Simulation summary

harmonic phonons in HSE06 (with PBEsol+U's Born charges) gives V$_2$SrO$_4$ (C222$_1$, no. 20) (element: Sr) a per-axis RMS thermal displacement of Sr atoms at 0 K from HSE06 of 0.0361 Å and a per-axis RMS thermal displacement of Sr atoms at 298 K from HSE06 of 0.066 Å.